First-principles data

Calculations on Fe8CoNi3 (P-3m1) with EAM (force field) yield a unit cell volume (12 atoms) of 137.2 Å³ and a volume per atom of 11.43 Å³.
With PET-OMAD-S (machine-learned potential), we obtain for Ga$_{5}$NP$_{4}$ (I-4, No. 82) a unit-cell volume of 358.9 Å³ and a number of formula units Z of 2.